Computed values

Q: What does r2SCAN+rVV10 give for YGeCl5 in C2/c?
A: The zz component of the Y electric-field-gradient tensor in its principal axis system is -6.42 ×10²¹ V/m², the (Vxx − Vyy)/Vzz at the Y site is 0.95, the zz component of the Ge electric-field-gradient tensor in its principal axis system is 4.35 ×10²¹ V/m², the (Vxx − Vyy)/Vzz at the Ge site is 0.99, the Ge NQCC (absolute value) is 20.6 MHz and the highest Ge NQR frequency is 3.15 MHz.